Simulation summary

* wurtzite MgO (space group P6_3mc): GGA-PBEsol unit cell volume 47.44 Å³, number of atoms in the cell 4
* orthorhombic Ba2CoCuN2 (space group Pmmm): MACE-MPA-0 (machine-learned potential) unit cell volume 115.8 Å³, number of formula units Z 1